{"formula": "CsGaI3", "sg": "R-3m", "xc": "r2SCAN+rVV10", "total magnetic moment per formula unit [μ_B]": 0.00}
{"formula": "tetragonal Al₂SiTe", "sg": "I4̄2d", "xc": "HSEsol", "total magnetic moment per formula unit [μ_B]": 0.00}